[DFT-PBEsol] Al9WMo2 (Fmmm) (remark: without LO-TO splitting): top zone-centre optical mode = 420 cm^-1
[DFT (r2SCAN)] IrGaS (Pmn2_1), (0 1 1)-oriented surface, terminated by a half-occupied layer of S, with Ga and Ir beneath: E_vac − E_F = 4.78 eV
[r2SCAN+rVV10] HfNaRbCl6 (P-31c): electric field gradient V_zz at Cl = 6.60 ×10²¹ V/m², quadrupole asymmetry parameter for chlorine = 0.14, modulus of the chlorine nuclear quadrupole coupling e²Qq/h = 13.0 MHz, highest pure quadrupole resonance frequency of chlorine = 6.53 MHz
[DFT (r2SCAN)] RhCaSi2 (Pnma): resistivity × MFP, worst axis = 34.4 ×10⁻¹⁶ Ω m²
[DFT (r2SCAN)] Co2Fe3 (I4/mmm), (0 0 1)-oriented surface, 21.1 Å thick film (remark: doubtful: it includes the strain energy of another functional's geometry): E_surf = 2.80 J m-2
[r2SCAN with HSE06 band edges] SrAgSF (P4/nmm), Cd on Ag's site, in the growth that favours it most (remark: further charges may be stable; The perfect crystal gains by a distortion that a defect or a carrier set off in another calculation, so it is probably unstable at 0 K, and these numbers are for the undistorted form): E_form (E_F at midgap) = 0.62 eV
[MS-B86bl] NbPd2Al3 (P4/mmm), Hf substituting for Nb, 1 in 4 (remark: doubtful: it includes the strain energy of another functional's geometry): substitutional energy = -0.26 eV
[HSE06 + SOC] Ge2SiS6 (Ibam), positive charge carriers (holes): S at carrier concentration 1e+18 cm⁻³ and T = 900 K = 715 μV K⁻¹, S at carrier concentration 1e+19 cm⁻³ and T = 900 K = 516 μV K⁻¹, S at carrier concentration 1e+20 cm⁻³ and T = 900 K = 320 μV K⁻¹, S at carrier concentration 1e+21 cm⁻³ and T = 900 K = 133 μV K⁻¹